## cubic NbO (Pm$\bar{3}$m)
LDA+U+SOC results
N(E) within ~0.4 eV of E$_F$: 0.414 states/eV per atom

## Hf3ZnCd2Ga6 (C2/m)
PET-OMat-S (machine-learned potential) results
isotropic aggregate V$_S$: 2.101 km/s
Debye temperature Θ$_D$ from the average sound velocity: 266.9 K

## Sn2OF2 (P21/m)
r2SCAN+rVV10 results
electron effective mass: 0.71 m₀

## Co4Zn5 (I4/mmm), double counting: fixed, bands: r2scan, kelvin: 600
r2SCAN+DMFT at 600 K with a fixed double counting results
magnetic-ion PDOS normalized to the total DOS at the poorer DMFT gap edge (0 when the gap is absent or determined by a wide band): 0.00 %

## orthorhombic BaO$_5$PuRb$_2$ (Immm)
HSE results
calculated VBM–CBM gap: 2.7 eV

## monoclinic NiO$_4$W, r2SCAN+U relaxed structure
HSE results
calculated VBM–CBM gap: 4.0 eV
experiment: band gap 2.97 eV (wolframite)

## orthorhombic GeLa$_7$P$_5$ (Cmcm)
r2SCAN+rVV10 results
DOS at E$_F$: 0.24 per eV per atom

## hexagonal InMg$_7$ (P$\bar{6}$m2)
LAK results
N(E) within ~0.2 eV of E$_F$: 0.378 states/eV per atom

## NiAs-type SeTi
r²SCAN results
log-log slope of magnetic moment versus volume: 2.88
inverse volume compressibility: 73.0 GPa

## tetragonal Br$_{10}$Cs$_4$Sr$_3$ (I4/mmm)
r2SCAN+rVV10 shifted to the HSE06 gap results
n(0): 1.66
electronic part of the relative permittivity (ε$_{el}$): 2.77
refractive index at 589 nm: 1.69
zero-frequency electronic birefringence Δn(0): 0.005
589 nm birefringence: 0.005
Abbe number: 36

## tetragonal Au$_2$Ca$_4$N (I4/mmm)
r²SCAN results
⟨q$_{Bader}$⟩(Ca): 1.38 e
⟨q$_{Bader}$⟩(Au): -1.76 e
⟨q$_{Bader}$⟩(N): -2.00 e

## triclinic Ca$_2$Mg(PO$_4$)$_2$·2H$_2$O (P$\bar{1}$)
r²SCAN results
rms atomic displacement of calcium per Cartesian direction at 0 K: 0.050 Å
rms atomic displacement of magnesium per Cartesian direction at 0 K: 0.052 Å
rms atomic displacement of hydrogen per Cartesian direction at 0 K: 0.124 Å
rms atomic displacement of phosphorus per Cartesian direction at 0 K: 0.040 Å
rms atomic displacement of oxygen per Cartesian direction at 0 K: 0.058 Å